Calculated properties

According to r2SCAN+U, NaLiNiF6 (P321) has a net spin moment of 0.00 Bohr magnetons per atom.
At the r2SCAN+rVV10 level, InCl3 (C2/m, #12) shows a net spin moment of 0.00 Bohr magnetons per atom.
According to GGA-PBE, Ti5SnBS3 (P63mc, #186) has a net spin moment of 0.00 Bohr magnetons per atom.
At the r²SCAN level, CaPd7Sb (P4/mmm, #123) shows a net spin moment of 0.00 Bohr magnetons per atom.
According to r2SCAN+U, spinel LiCoNbO4 has a net spin moment of 0.00 Bohr magnetons per atom.
According to r2SCAN+U, HgCr2O7 (R-3c) has a net spin moment of 0.00 Bohr magnetons per atom.
According to r²SCAN, Be(OH)F (Ima2, #46) has a net spin moment of 0.00 Bohr magnetons per atom.
According to r2SCAN+rVV10, K3HgI5 (Cmc21, #36) has a net spin moment of 0.00 Bohr magnetons per atom.
At the GGA-PBE level, LuY(BO3)2 (P21) shows a net spin moment of 0.00 Bohr magnetons per atom.
According to HSE, Sr4CaAu2O8 (I4/mmm) has a net spin moment of 0.00 Bohr magnetons per atom.
According to r2SCAN+U, CoRuSbO6 (P42nm, #102) has a net spin moment of 0.00 Bohr magnetons per atom.
According to r2SCAN+D4, As2SO6 (P21212, #18) has a net spin moment of 0.00 Bohr magnetons per atom.
According to r2SCAN+rVV10, Nb4C2PBr2 (R3m) has a net spin moment of 0.00 Bohr magnetons per atom.
According to rev-vdW-DF2, Ba3GeSeS4 (R3m) has a net spin moment of 0.00 Bohr magnetons per atom.
At the r²SCAN level, Sr8Al12O21Te2 (P1, #1) shows a net spin moment of 0.00 Bohr magnetons per atom.
At the r²SCAN level, CsTaWN4 (P63, #173) shows a net spin moment of 0.00 Bohr magnetons per atom.
At the r²SCAN level, NaTc2As2 (I4/mmm, #139) (remark: the magnetic order is undecided) shows a net spin moment of 0.00 Bohr magnetons per atom.
According to r²SCAN, NaIrP2O7 (P-31c, #163) has a net spin moment of 0.00 Bohr magnetons per atom.
According to GGA-PBE, Sn3Se4 (Cmc21, #36) has a net spin moment of 0.00 Bohr magnetons per atom.
At the GGA-PBE level, GaSe (Fm-3m, #225) shows a net spin moment of 0.00 Bohr magnetons per atom.
At the r²SCAN level, LiPtAs (P4/nmm) shows a net spin moment of 0.00 Bohr magnetons per atom.
According to r²SCAN, Li2IrF6 (P-31m, #162) has a net spin moment of 0.00 Bohr magnetons per atom.
According to r²SCAN, Ra2IBrF2 (P4mm, #99) has a net spin moment of 0.00 Bohr magnetons per atom.
According to r2SCAN+rVV10, RbTl3SnTe4 (P-43n) has a net spin moment of 0.00 Bohr magnetons per atom.